First-principles data

BaZnGeSe4 (Ama2) by r2SCAN+rVV10 => phonon entropy at 50 K 44.8 J/(mol K), phonon entropy at 100 K 113.4 J/(mol K), phonon entropy at 200 K 212.1 J/(mol K), phonon entropy at 298 K 277.2 J/(mol K), phonon entropy at 600 K 396.2 J/(mol K), phonon entropy at 1000 K 484.4 J/(mol K)
Tl2GeS3 (P-1) by r2SCAN+rVV10 => phonon entropy at 50 K 64.8 J/(mol K), phonon entropy at 100 K 124.2 J/(mol K), phonon entropy at 200 K 205.2 J/(mol K), phonon entropy at 298 K 259.2 J/(mol K), phonon entropy at 600 K 359.4 J/(mol K), phonon entropy at 1000 K 435.0 J/(mol K)
Ir3Ge7-type Mo3Sb7 by r2SCAN => phonon entropy at 50 K 44 J/(mol K), phonon entropy at 100 K 139 J/(mol K), phonon entropy at 200 K 282 J/(mol K), phonon entropy at 298 K 375 J/(mol K), phonon entropy at 600 K 546 J/(mol K), phonon entropy at 1000 K 672 J/(mol K)
Bi2OS2 (C2/m) by r2SCAN+rVV10 => phonon entropy at 50 K 31.0 J/(mol K), phonon entropy at 100 K 70.5 J/(mol K), phonon entropy at 200 K 132.0 J/(mol K), phonon entropy at 298 K 175.0 J/(mol K), phonon entropy at 600 K 257.5 J/(mol K), phonon entropy at 1000 K 320.0 J/(mol K)
CuCa2O2Br2 (No. 139) by r2SCAN+rVV10 => phonon entropy at 50 K 19.6 J/(mol K), phonon entropy at 100 K 66.5 J/(mol K), phonon entropy at 200 K 148.4 J/(mol K), phonon entropy at 298 K 207.2 J/(mol K), phonon entropy at 600 K 321.3 J/(mol K), phonon entropy at 1000 K 408.1 J/(mol K)
HoNaS2 (No. 166) by r2SCAN => phonon entropy at 50 K 11.6 J/(mol K), phonon entropy at 100 K 40.0 J/(mol K), phonon entropy at 200 K 91.2 J/(mol K), phonon entropy at 298 K 127.2 J/(mol K), phonon entropy at 600 K 194.4 J/(mol K), phonon entropy at 1000 K 244.8 J/(mol K)
Au3BiO6 (No. 12) by r2SCAN => phonon entropy at 50 K 33 J/(mol K), phonon entropy at 100 K 87 J/(mol K), phonon entropy at 200 K 179 J/(mol K), phonon entropy at 298 K 251 J/(mol K), phonon entropy at 600 K 404 J/(mol K), phonon entropy at 1000 K 526 J/(mol K)
CoP2 (P21/c) by r2SCAN => phonon entropy at 50 K 0.9 J/(mol K), phonon entropy at 100 K 7.5 J/(mol K), phonon entropy at 200 K 30.6 J/(mol K), phonon entropy at 298 K 52.5 J/(mol K), phonon entropy at 600 K 99.0 J/(mol K), phonon entropy at 1000 K 135.9 J/(mol K)
Ca3SiO (Pnma) by r2SCAN => phonon entropy at 50 K 10.0 J/(mol K), phonon entropy at 100 K 38.5 J/(mol K), phonon entropy at 200 K 95.5 J/(mol K), phonon entropy at 298 K 138.0 J/(mol K), phonon entropy at 600 K 220.0 J/(mol K), phonon entropy at 1000 K 282.5 J/(mol K)
Sb2Se3 (No. 14) by r2SCAN+rVV10 => phonon entropy at 50 K 41.5 J/(mol K), phonon entropy at 100 K 95.0 J/(mol K), phonon entropy at 200 K 169.0 J/(mol K), phonon entropy at 298 K 216.5 J/(mol K), phonon entropy at 600 K 302.0 J/(mol K), phonon entropy at 1000 K 365.0 J/(mol K) [experiment: Sb2Se3 (orthorhombic, Pnma): standard entropy = 212.1 J/(mol K) (298 K)]
K2AgAuTe2 (P-6m2) by r2SCAN+rVV10 => phonon entropy at 50 K 60.6 J/(mol K), phonon entropy at 100 K 135.6 J/(mol K), phonon entropy at 200 K 230.4 J/(mol K), phonon entropy at 298 K 288.0 J/(mol K), phonon entropy at 600 K 391.8 J/(mol K), phonon entropy at 1000 K 468.0 J/(mol K)
triclinic NiBiO3 by r2SCAN+U => phonon entropy at 50 K 9.0 J/(mol K), phonon entropy at 100 K 29.5 J/(mol K), phonon entropy at 200 K 73.0 J/(mol K), phonon entropy at 298 K 110.5 J/(mol K), phonon entropy at 600 K 188.0 J/(mol K), phonon entropy at 1000 K 249.5 J/(mol K)
SnInRh3Se2 (No. 166) by r2SCAN => phonon entropy at 50 K 37.1 J/(mol K), phonon entropy at 100 K 102.9 J/(mol K), phonon entropy at 200 K 200.2 J/(mol K), phonon entropy at 298 K 264.6 J/(mol K), phonon entropy at 600 K 383.6 J/(mol K), phonon entropy at 1000 K 471.8 J/(mol K)
V2GeC MAX phase by r2SCAN => phonon entropy at 50 K 3.2 J/(mol K), phonon entropy at 100 K 17.2 J/(mol K), phonon entropy at 200 K 52.0 J/(mol K), phonon entropy at 298 K 80.8 J/(mol K), phonon entropy at 600 K 142.0 J/(mol K), phonon entropy at 1000 K 190.8 J/(mol K)
strontianite (SrCO3) (No. 62) by r2SCAN => phonon entropy at 50 K 7.0 J/(mol K), phonon entropy at 100 K 28.0 J/(mol K), phonon entropy at 200 K 68.0 J/(mol K), phonon entropy at 298 K 98.0 J/(mol K), phonon entropy at 600 K 163.0 J/(mol K), phonon entropy at 1000 K 219.0 J/(mol K) [experiment: standard entropy = 97.1 J/(mol K) (orthorhombic, 298 K)]
V2ZrSe4 (No. 8) by r2SCAN => phonon entropy at 50 K 19.6 J/(mol K), phonon entropy at 100 K 73.5 J/(mol K), phonon entropy at 200 K 166.6 J/(mol K), phonon entropy at 298 K 230.3 J/(mol K), phonon entropy at 600 K 348.6 J/(mol K), phonon entropy at 1000 K 436.8 J/(mol K)
half-Heusler PdYSb by r2SCAN => phonon entropy at 50 K 12.6 J/(mol K), phonon entropy at 100 K 42.0 J/(mol K), phonon entropy at 200 K 86.1 J/(mol K), phonon entropy at 298 K 114.3 J/(mol K), phonon entropy at 600 K 165.6 J/(mol K), phonon entropy at 1000 K 203.7 J/(mol K)
Ag2ScAlO4 (P-3m1) by r2SCAN => phonon entropy at 50 K 16.0 J/(mol K), phonon entropy at 100 K 48.0 J/(mol K), phonon entropy at 200 K 112.0 J/(mol K), phonon entropy at 298 K 167.2 J/(mol K), phonon entropy at 600 K 288.8 J/(mol K), phonon entropy at 1000 K 386.4 J/(mol K)
wurtz-stannite GaCd2AgS4 by r2SCAN => phonon entropy at 50 K 50.4 J/(mol K), phonon entropy at 100 K 113.6 J/(mol K), phonon entropy at 200 K 213.6 J/(mol K), phonon entropy at 298 K 284.0 J/(mol K), phonon entropy at 600 K 416.8 J/(mol K), phonon entropy at 1000 K 517.6 J/(mol K)
ScYO3 (No. 62) by r2SCAN => phonon entropy at 50 K 5.0 J/(mol K), phonon entropy at 100 K 21.0 J/(mol K), phonon entropy at 200 K 60.5 J/(mol K), phonon entropy at 298 K 95.5 J/(mol K), phonon entropy at 600 K 172.0 J/(mol K), phonon entropy at 1000 K 233.0 J/(mol K)
rhombohedral BiAlO3 (R3c) by r2SCAN => phonon entropy at 50 K 10.0 J/(mol K), phonon entropy at 100 K 28.0 J/(mol K), phonon entropy at 200 K 66.0 J/(mol K), phonon entropy at 298 K 100.0 J/(mol K), phonon entropy at 600 K 174.5 J/(mol K), phonon entropy at 1000 K 235.5 J/(mol K)
high-temperature BaSiO3 by r2SCAN => phonon entropy at 50 K 13.5 J/(mol K), phonon entropy at 100 K 38.0 J/(mol K), phonon entropy at 200 K 78.5 J/(mol K), phonon entropy at 298 K 110.5 J/(mol K), phonon entropy at 600 K 181.0 J/(mol K), phonon entropy at 1000 K 240.0 J/(mol K) [experiment: standard entropy = 26.2 cal/(mol K) (298 K)]
Nd3Si2O8Cl (No. 62) by r2SCAN => phonon entropy at 50 K 20 J/(mol K), phonon entropy at 100 K 73 J/(mol K), phonon entropy at 200 K 185 J/(mol K), phonon entropy at 298 K 277 J/(mol K), phonon entropy at 600 K 480 J/(mol K), phonon entropy at 1000 K 647 J/(mol K)
SrMg(CO3)2 (R-3) by r2SCAN => phonon entropy at 50 K 15 J/(mol K), phonon entropy at 100 K 51 J/(mol K), phonon entropy at 200 K 121 J/(mol K), phonon entropy at 298 K 177 J/(mol K), phonon entropy at 600 K 304 J/(mol K), phonon entropy at 1000 K 416 J/(mol K)
Zn4CdSe5 (No. 119) by r2SCAN => phonon entropy at 50 K 57 J/(mol K), phonon entropy at 100 K 147 J/(mol K), phonon entropy at 200 K 287 J/(mol K), phonon entropy at 298 K 379 J/(mol K), phonon entropy at 600 K 549 J/(mol K), phonon entropy at 1000 K 675 J/(mol K)
Ti2FeBa4O10 (No. 64) by r2SCAN+U => phonon entropy at 50 K 37 J/(mol K), phonon entropy at 100 K 121 J/(mol K), phonon entropy at 200 K 275 J/(mol K), phonon entropy at 298 K 400 J/(mol K), phonon entropy at 600 K 663 J/(mol K), phonon entropy at 1000 K 870 J/(mol K)
SrTiTeO6 (P-31c) by r2SCAN => phonon entropy at 50 K 13.5 J/(mol K), phonon entropy at 100 K 45.9 J/(mol K), phonon entropy at 200 K 112.5 J/(mol K), phonon entropy at 298 K 171.9 J/(mol K), phonon entropy at 600 K 304.2 J/(mol K), phonon entropy at 1000 K 412.2 J/(mol K)
Sb2Te3 (No. 12) by r2SCAN+rVV10 => phonon entropy at 50 K 53.5 J/(mol K), phonon entropy at 100 K 117.0 J/(mol K), phonon entropy at 200 K 196.0 J/(mol K), phonon entropy at 298 K 244.0 J/(mol K), phonon entropy at 600 K 330.5 J/(mol K), phonon entropy at 1000 K 394.0 J/(mol K) [experiment: Sb2Te3 (R-3m): standard entropy = 56 cal/(mol K) (298 K)]
VYSe4 (No. 2) by r2SCAN+rVV10 => phonon entropy at 50 K 36.6 J/(mol K), phonon entropy at 100 K 91.8 J/(mol K), phonon entropy at 200 K 172.2 J/(mol K), phonon entropy at 298 K 225.6 J/(mol K), phonon entropy at 600 K 326.4 J/(mol K), phonon entropy at 1000 K 402.0 J/(mol K)
Al2SrSb2O7 (No. 155) by r2SCAN => phonon entropy at 50 K 28 J/(mol K), phonon entropy at 100 K 80 J/(mol K), phonon entropy at 200 K 178 J/(mol K), phonon entropy at 298 K 257 J/(mol K), phonon entropy at 600 K 432 J/(mol K), phonon entropy at 1000 K 576 J/(mol K)
CoSrN3 (No. 12) by r2SCAN => phonon entropy at 50 K 13.5 J/(mol K), phonon entropy at 100 K 39.5 J/(mol K), phonon entropy at 200 K 84.0 J/(mol K), phonon entropy at 298 K 118.5 J/(mol K), phonon entropy at 600 K 191.0 J/(mol K), phonon entropy at 1000 K 249.5 J/(mol K)
CaY2Se4 (Imma) by r2SCAN+rVV10 => phonon entropy at 50 K 27.3 J/(mol K), phonon entropy at 100 K 90.3 J/(mol K), phonon entropy at 200 K 189.7 J/(mol K), phonon entropy at 298 K 254.8 J/(mol K), phonon entropy at 600 K 373.8 J/(mol K), phonon entropy at 1000 K 462.7 J/(mol K)